Simulation summary

Compound	Symmetry	Theory	Remark	Mixing enthalpy with respect to P63/mmc ZrAgIn and P63/mmc ZrZnIn [meV/atom]
In<sub>4</sub>AgZn<sub>3</sub>Zr<sub>4</sub>	Imm2	PBEsol	doubtful: the cell and its end members may not have kept one structure	2.296